Calculated properties

| Compound | Symmetry | System | Functional | Remark | Result | experimental value |
|---|---|---|---|---|---|---|
| Cs2CeBi2Se6 | C2/m | - | r2SCAN+rVV10 | - | energy above hull 17 meV/atom; cohesive energy 3.65 eV/atom; density 5.47 g/cm³; formation energy with spin-orbit coupling -1.127 eV/atom | - |
| Li2Ca7TlN2 | Cmmm | - | r2SCAN | - | reflectance (450 nm) 24 %; reflectance (550 nm) 28 %; reflectance (633 nm) 29 %; reflectance (650 nm) 27 % | - |
| Nb2Ru3Sn2 | R3m | - | r2SCAN | - | hole mass (in the ab plane) 1.0 m_e; hole mass (along c) 0.51 m_e | - |
| TaNbSe4 | C2/m | - | r2SCAN+rVV10 | - | reflectance (450 nm) 22 %; reflectance (550 nm) 32 %; reflectance (633 nm) 44 %; reflectance (650 nm) 46 % | - |
| Na4CoTeO6 | P2/c | - | r2SCAN+U | - | electron density of states mass 0.29 m_e; effective density of conduction states at 300 K 4e+18 per cm³; distance to the next conduction band of its spin 0.59 eV; distance to the conduction bottom of the other spin 0.07 eV; hole mass 16 m_e; hole density of states mass 13 m_e | - |
| cadmium silicon diphosphide | I-42d | silicon interstitial | r2SCAN with HSE06 band edges | further charges may be stable | zero phonon line (electron capture at charge +1) 1.27 eV; relaxation energy (electron capture at charge +1) 1.19 eV | - |
| LiSbS2 | R-3 | (13-44) slab, top layer 0.333333 Li (out of LiSbS2), then Li0.666667SbS2 (out of LiSbS2) and LiSbS2 | r2SCAN | - | filled surface states above valence top 0.15 eV; tensile surface stress averaged over directions 0.1 N/m | - |
| Rb3Ac2PuO6 | C2/m | - | r2SCAN shifted to the HSE06 gap | - | computed onset above band gap 0.26 eV; onset of direct absorption at 10 per μm 5.63 eV; direct absorption at 589 nm 0.00 per μm; efficiency of an ideal solar cell 0.5 μm thick by direct absorption 12.6 % | - |
| CaNb2O4 | Pbcm | temperature: 300, mass of: Ca, mass: 137.3 | Boltzmann equation in r2SCAN, with Ca's mass set to 137.3 | - | mean lattice thermal conductivity at 300 K by the Boltzmann equation in r2SCAN, with one element's mass changed 22.35 W/(m K); lattice thermal conductivity in its best direction at 300 K by the Boltzmann equation in r2SCAN, with one element's mass changed 30.25 W/(m K); lattice thermal conductivity in its worst direction at 300 K by the Boltzmann equation in r2SCAN, with one element's mass changed 8.03 W/(m K); ratio of the best direction's lattice thermal conductivity to the worst's at 300 K by the Boltzmann equation in r2SCAN, with one element's mass changed 3.77; mean lattice thermal conductivity with one isotope of each element at 300 K by the Boltzmann equation in r2SCAN, with one element's mass changed 22.92 W/(m K); mean width of the phonons, as a share of their frequency, at 300 K by the Boltzmann equation in r2SCAN, with one element's mass changed 0.53 % | - |
| (SbxY1−x)2S3 (x = 0.75) | Pnma | disordered solid solution | HSE06 | - | computed band gap with spin-orbit coupling 2.07 eV | - |
| Cs2HfCl5F | I4mm | - | r2SCAN+rVV10 | - | computed least direct gap with spin-orbit coupling 4.58 eV | - |
| MnFe2Ir5 | Pbam | - | r2SCAN | - | resistivity times mean free path along worst axis 29.5 ×10⁻¹⁶ Ω m² | - |
| Nb4Co5As5 | I-4 | - | r2SCAN | - | hole mass (in the ab plane) 11 m_e; hole mass (along c) 2.5 m_e | - |
| Ni2Si on Si(111), with segregated Mg | - | - | r2SCAN | - | interface energy 0.53 J/m² | - |
| La2SnO | P4/nmm | - | PBEsol | - | volume 26 Å³ per atom | - |
| Sn5TeS4 | C2/m | - | HSE06 + SOC | - | undoped conductivity over relaxation time (best conducting, 600 K) 4.4 ×10¹⁸ per Ω m s; undoped conductivity over relaxation time (best conducting, 900 K) 8.4 ×10¹⁸ per Ω m s; undoped conductivity over relaxation time (second, 600 K) 3.7 ×10¹⁸ per Ω m s; undoped conductivity over relaxation time (second, 900 K) 7.3 ×10¹⁸ per Ω m s | - |
| strontium hexahydroxozincate | P2_1/c | - | HSE06 | - | electronic permittivity 2.85; refractive index 1.69; birefringence 0.009; reflectance below the gap 0.066; electronic polarisability 13.0 Å³ per formula unit | - |
| Li6BeO4 | Pmmn | (201) slab | r2SCAN | - | surface energy 0.7 J/m² | - |
| defect chalcopyrite zinc gallium telluride | - | electron self-trapping | r2SCAN+rVV10 | no self-trapped carrier was found | trapping energy 0.00 eV | - |
| Y4MgMn3O12 | P-1 | - | r2SCAN+U | - | shear modulus 84.5 GPa; Young's modulus 219 GPa; Poisson ratio 0.29; density 5.50 g/cm³; hydrostatic bulk modulus 178 GPa; universal anisotropy index 0.27 | - |
| half-Heusler NbIrGe | F-43m | - | r2SCAN | - | strongest Raman line 219 cm-1; strongest Raman line percent of area 60; strongest Raman line efficiency 6900 ×10⁻⁹ per cm per sr; total Raman efficiency 11000 ×10⁻⁹ per cm per sr; mean electronic permittivity 18.93 | - |
| B20 PtAl | P213 | +0.8% biaxial strain in the (111) plane | CHGNet 0.3.0 (machine-learned potential) | - | energy relative to the unstrained cell 0.700 meV/atom; mean in-plane stress, positive in tension 0.995 GPa | - |
| Cu2P3O10 | P2_1/m | - | r2SCAN | - | mean Bader basin volume (Cu) 8.3 Å³; mean Bader basin volume (P) 2.8 Å³; mean Bader basin volume (O) 14.1 Å³ | - |
| Sr2NiP | R3m | - | r2SCAN+rVV10 | - | absorption of a small sphere in water (400 to 700 nm) 36 μm²/μm³; absorption of a small sphere in water (700 to 1350 nm) 12 μm²/μm³ | - |
| W2MoCo2Ni7 | C2/m | (010) in-plane biaxial strain of -1.5% | HSE06 | - | computed band gap 0.0 eV | - |
| La3Y3InGa2Ge3 | C2 | +1.5% biaxial strain in the (001) plane | r2SCAN | - | lattice constant a 9.556 Å; lattice constant b 11.46 Å; lattice constant c 6.084 Å; density 5.958 g/cm³; mean distance to the nearest neighbour 2.905 Å; shortest distance from Ge to its first shell of neighbours 2.665 Å | - |
| C6H12N2NiO6 | P2_1 | (001) slab, top layer H, then OH2 (out of CONH3), C (out of CH), COH, H (out of CH), CNH (out of CONH3) and O, from the bulk band edges | HSE06 | - | surface electron affinity 1.4 eV | - |
| YTaC2 | Pnma | - | r2SCAN | - | field gradient Vzz (Y) 2.55 ×10²¹ V/m²; field gradient's asymmetry (Y) 0.70; field gradient Vzz (Ta) 19.6 ×10²¹ V/m²; field gradient's asymmetry (Ta) 0.56; quadrupole coupling size (Ta) 1502 MHz; highest NQR line (Ta) 311 MHz | - |
| CrPt | P4/mmm | - | RPA@PBEsol | not the ground state; doubtful: it includes the strain energy of another functional's geometry | energy of formation -0.2 eV per atom | - |
| CaEu2ReO6 | P2_1/c | - | r2SCAN | - | plasma frequency 0.68 eV; rms Fermi velocity 0.68 ×10⁵ m/s; resistivity times mean free path 79.4 ×10⁻¹⁶ Ω m²; lowest plasma frequency 0.43 eV; highest plasma frequency 0.88 eV; resistivity times mean free path along best axis 49.5 ×10⁻¹⁶ Ω m² | - |
| K2S | Fm-3m | - | RPBE | - | energy of formation -1.0 eV per atom | formation enthalpy = -380.7 kJ/mol (298 K) |
| β-trisilicon tetranitride | - | carbon dopant on a nitrogen site neighboring a boron dopant on a silicon site | r2SCAN | - | transition level above valence band (+2/+1) -0.55 eV; transition level above valence band (+1/0) 0.56 eV; transition level above valence band (0/-1) 0.92 eV; transition level above valence band (-1/-2) 2.56 eV | - |